{"compound": "YZr4N4", "space_group": "C2/m", "method": "PET-MAD corrected by r²SCAN, by thermodynamic integration", "m.p. [K]": 2629, "heat of fusion by a potential corrected by DFT [kJ/mol]": 386.1, "volume change on melting (DFT-corrected potential) [%]": 14.1}
{"compound": "rock-salt ZrN", "space_group": "Fm-3m", "experiment": "melting point 2980 °C (fcc)", "method": "PET-MAD corrected by r²SCAN, by thermodynamic integration", "m.p. [K]": 3789, "heat of fusion by a potential corrected by DFT [kJ/mol]": 124.0, "volume change on melting (DFT-corrected potential) [%]": 26.7}